First-principles data

Compound & Symmetry & Method & CIELAB lightness L* & a* value & b* coordinate in CIELAB colour space & CIELAB chroma \\
\hline
Sc3PdO & I4/mcm & r2SCAN & 69 & 4 & 0.00 & 4 \\